Simulation summary

Within r²SCAN+rVV10, Ba$_2$MgWO$_6$(100) covered by BaSrTi$_2$O$_6$(110) [perovskite (100)] is found to have a W$_{sep}$ of 2.91 J/m2, a minimum atom–atom distance between film and substrate of 1.86 Å and an interface dipole potential of 2.63 eV.